Crystal  Symmetry  System  Method  Total energy minus that of the Pmm2 configuration in which 100% of pairs are unlike [meV atom⁻¹]
MgCu2ZnO4  Pmm2  Pmm2 order with 33% unlike pairs  SevenNet-l3i5 (machine-learned potential)  30.16